Crystal & Symmetry & System & Method & Remark & Result & experimental value \\
\hline
Ag2As3 & C2/m, #12 & - & r2SCAN & - & mean Bader basin volume (Ag) 23.1 Å³; mean Bader basin volume (As) 22.9 Å³ & - \\
LaSiO & Cmcm, #63 & - & r2SCAN & - & formation energy -2.20 eV per atom & - \\
CdRuNi2C & P4/mmm & +1.5% uniaxial strain along [100] & HSE06 & - & density of states within about 0.2 eV of the Fermi level 0.114 states/eV per atom; energy relative to the unstrained cell 2.040 meV/atom; uniaxial stress, positive in tension 3.597 GPa & - \\
CaReO4Cl·2H2O & Cmcm, #63 & - & r2SCAN & - & electron effective mass 2.00 electron masses & - \\
Sr3Bi2Te2S4 & R-3m & - & r2SCAN + spin-orbit coupling & - & valence spin splitting 0.00 meV; valence spin splitting coefficient α 0.00 eV Å; conduction spin splitting 0.00 meV; conduction spin splitting coefficient α 0.00 eV Å & - \\
VSbSe3 & Pnma, #62 & absolute temperature 300 K & r2SCAN+rVV10 & - & frequency below which heat is carried in 100 nm grains (50%) 53 cm-1; frequency below which heat is carried in 100 nm grains (90%) 114 cm-1 & - \\
Fe7Ni2 & P-3m1 & - & r2SCAN & - & plasma frequency 6.35 eV; rms Fermi velocity 5.64 ×10⁵ m/s; resistivity times mean free path 9.76 ×10⁻¹⁶ Ω m²; lowest plasma frequency 6.25 eV; highest plasma frequency 6.54 eV; resistivity times mean free path along best axis 8.22 ×10⁻¹⁶ Ω m² & - \\
InSbSeTe2 & R-3m & R-3m order with 33% unlike pairs & PET-OMat-S (machine-learned potential) & doubtful: it includes the strain energy of another functional's geometry & formation energy -0.24 eV per atom & - \\
La5In2Ga & Pbam & - & r2SCAN & - & shear modulus 21.8 GPa; Young's modulus 55.9 GPa; Poisson ratio 0.28; density 6.48 g/cm³; hydrostatic bulk modulus 41.2 GPa; universal anisotropy index 0.51 & - \\
FeCo3Ir4 & I4/mmm, #139 & - & r2SCAN + spin-orbit coupling & - & orbital moments (spins along c, Fe) 0.077 μB; orbital moments (spins along a, Fe) 0.078 μB & - \\
Rb2CrCl4 & I4/mmm, #139 & - & r2SCAN+U+rVV10 & - & spin polarisation of current 100 % & - \\
CdSe & R3m, #160 & using the CdS cell parameters & r2SCAN & - & mean electronic relative permittivity 6.316; long-wavelength refractive index (mean over directions) 2.513 & unstrained CdSe (P63mc): refractive index 2.4 (at 4300 nm); unstrained CdSe (phase not stated): electronic permittivity 6.2 (optical frequency) \\
Mo2Pd9Cu & P4/mmm, #123 & - & r2SCAN & - & magnetic moment 0.00 μB per atom & - \\
La3Zn3In2 & Cmcm & - & r2SCAN & - & electrons per atom (filled shells, In 5s) 1.3; band centre from the Fermi level (filled shells, In 5s) -5.55 eV; electrons per atom (filled shells, In 5p) 2.7; band centre from the Fermi level (filled shells, In 5p) -1.78 eV & - \\
Pd6SnB2 & C2/m, #12 & - & r2SCAN & - & interband ε2 (3 eV) 9.7; interband ε2 (5 eV) 7.9 & - \\
CuZnAuSiTe4 & I-4, #82 & - & HSE06 & - & magnetic moment 0.00 μB per atom & - \\
Ba3Rh2MoO9 & P63/mmc, #194 & absolute temperature 600 K & r2SCAN & - & lattice thermal conductivity (a) 2.3 W/(m K); lattice thermal conductivity (b) 2.3 W/(m K); lattice thermal conductivity (c) 2.6 W/(m K) & - \\
FeRhPt4 & Amm2, #38 & - & MACE-MPA-0 (machine-learned potential) & - & lowest optical phonon at the zone centre (negative if imaginary) 69.80 cm⁻¹ & - \\
Ag3Sn(100) on ZnGa2O4(111) & - & - & r2SCAN+rVV10 & - & shortest distance across 2.17 Å; interface dipole 1.05 eV & - \\
WO2 & Fm-3m, #225 & - & r2SCAN+U & - & mean on site force constant (W) 443 N/m; mean on site force constant (O) 277 N/m & - \\
CoRu3 & P-6m2, #187 & - & r2SCAN & - & log moment slope with log volume 1.76; hydrostatic bulk modulus 289 GPa & - \\
Ca4SbBr5 & C2/m, #12 & - & r2SCAN+rVV10 & - & electron effective mass 0.49 electron masses & - \\
Ni2AgSb & P4/mmm, #123 & - & PET-OMat-S (machine-learned potential) & without LO-TO splitting & highest zone-center phonon 200 cm⁻¹ & - \\
Ba2Cu2NiF12 & P-1 & - & r2SCAN+U & - & rms displacement along one axis at 298 K (Ba) 0.101 Å; rms displacement along one axis at 298 K (Cu) 0.081 Å; rms displacement along one axis at 298 K (Ni) 0.081 Å; rms displacement along one axis at 298 K (F) 0.111 Å & - \\